## SbAs5S3Se6 (Cm), -1.5% uniaxial strain along [100]
rev-vdW-DF2 results
remark: doubtful: the gap is so narrow that the bands may be inverted
hole mass (harmonic mean over directions): 0.239 m_e

## Cs2SCl4Br2 (I4/mmm)
PBEsol results
hole mass (harmonic mean over directions): 2.070 m_e
shear modulus (Hill average): 6.63 GPa
Young's modulus (Hill average): 16.71 GPa
elastic constant C11: 22.70 GPa
elastic constant C12: 5.77 GPa

## Na2PbI4 (Cmmm)
WC results
remark: doubtful
hole mass (harmonic mean over directions): 1.040 m_e

## CsIrS2 (P-3m1)
MS1 results
hole mass (harmonic mean over directions): 0.959 m_e

## MoW3S7Te (P3m1)
r2SCAN+D3(BJ) results
hole mass (harmonic mean over directions): 1.173 m_e

## BaPtS3 (P63/mmc)
r2SCAN results
hole mass (harmonic mean over directions): 0.790 m_e

## HfPtO4 (C2/m)
vdW-DF-cx results
hole mass (harmonic mean over directions): 1.677 m_e

## CaCdF4 (I41/amd)
AK13 results
remark: doubtful
hole mass (harmonic mean over directions): 3.574 m_e

## MnS (I-4m2)
HSE03 results
remark: doubtful
hole mass (harmonic mean over directions): 0.933 m_e

## Cd3Zn3SeTe5 (P3m1)
PBEsol results
remark: doubtful: the gap is so narrow that the bands may be inverted
hole mass (harmonic mean over directions): 0.170 m_e

## Mg2V2O7 (P-1), -1% uniaxial strain along [010]
PBEsol results
remark: doubtful
hole mass (harmonic mean over directions): 2.455 m_e

## MgCdZnS3 (P63mc)
r2SCAN results
hole mass (harmonic mean over directions): 0.684 m_e

## wurtsalt ZnZrN2
BLYP results
hole mass (harmonic mean over directions): 0.482 m_e

## ordered Ba0.75Ca0.25Se (P4/mmm)
LDA results
hole mass (harmonic mean over directions): 0.417 m_e

## PbN3Cl (P21/m)
LAK results
remark: doubtful
hole mass (harmonic mean over directions): 0.881 m_e

## ScAgS2O8 (C2/m)
r2SCAN results
remark: doubtful
hole mass (harmonic mean over directions): 2.966 m_e